Simulation summary

1. orthorhombic Sr$_{2}$ScGaS$_{5}$ (Cmc2$_{1}$, #36), point defect V$_{S}$, site 4a at 0 0.29 0.02: HSE (remark: further charges may be stable) (2+/+) CTL above the VBM 2.13 eV, (2+/+) CTL below the CBM 0.80 eV, (+/0) CTL above the VBM 2.80 eV, (+/0) CTL below the CBM 0.13 eV